Computed values

- KYRuH6 (F-43m): r2SCAN volume of the conventional unit cell 386.6 Å³, number of atoms in the cell 36
- Ir<sub>2</sub>B<sub>3</sub> (P6<sub>3</sub>/mmc, No. 194): r2SCAN conventional cell volume (Z = 2) 102.2 Å³
- BiInAu<sub>3</sub>Sb (Amm2, No. 38): PET-OMat-S (machine-learned potential) cell volume V 592.7 Å³, number of formula units Z 4
- V<sub>2</sub>U<sub>2</sub>O<sub>11</sub> (P2<sub>1</sub>/c, No. 14): r2SCAN unit cell volume 483.3 Å³, number of atoms in the cell 30, volume per atom 16.11 Å³